Computed values

Zn$_{2}$AlSbN$_{4}$ (space group No. 7) by PBEsol, harmonic → S$_{vib}$ (298 K, PBEsol) 142.4 J/(mol K), minimum phonon wavenumber over wave vectors that double the unit cell (DFT-PBEsol, negative when imaginary) 86 cm⁻¹, ω$_{max}$(Γ) (PBEsol, no NAC) 730 cm⁻¹, PBEsol mean phonon frequency ⟨ω⟩ 396 cm⁻¹, E$_{ZPE}$ from PBEsol phonons 73.7 meV per atom, top-to-bottom frequency ratio of the lowest-lying gap in the PBEsol phonon spectrum (1 when there is no gap) 1.3
B1 KCl by DFT-PBEsol → orientation-averaged linear thermal expansion coefficient α$_{L}$(300 K) 37.35 ppm/°C, mode-averaged Grüneisen parameter at T = 300 K 1.581, constant-pressure heat capacity (Cp) at 300 K 51.12 J/(mol K), 298.15 K entropy 82.82 J/(mol K); vs observed: linear thermal expansion coefficient 36.5 10⁻⁶/K (rocksalt), Grüneisen parameter 1.383 (rock salt, single crystal, 297 K, resonance), heat capacity 51.3 J/(mol K) (298 K), standard entropy 82.59 J/(mol K) (sylvite, 298 K)
Ca$_{2}$PdPt$_{2}$Be (space group No. 12), element: Be by a learned potential, harmonic, on a structure that the potential relaxed and DFT didn't → upper edge divided by lower edge of the lowest-frequency gap in the phonon spectrum computed with a machine-learning force field (1 without a gap) 1.17, E$_{ZP}$ (ML potential) 32.7 meV per atom, vibrational entropy at 298 K from a machine-learning potential 201.0 J/(mol K), beryllium phonon band centre from a machine-learned interatomic potential 320 cm⁻¹, √⟨u²⟩ per Cartesian direction for Be at T = 298 K (machine-learned force field) 0.107 angstrom
K2PdTe2 (space group Immm), temperature: 300 by PET-OMAD, anharmonic (SCPH), at 300 K, on a structure that the potential relaxed and DFT didn't → V(300 K) from SCPH with an ML potential 32.42 Å³/atom, vibrational entropy at 300 K from SCPH with a machine-learning potential 229.5 J/(mol K)